Formula & Space group & Theory & Unit cell volume (Z = 8) [Å³] \\
\hline
tetragonal HS & No. 92 & rev-vdW-DF2 & 247.2 \\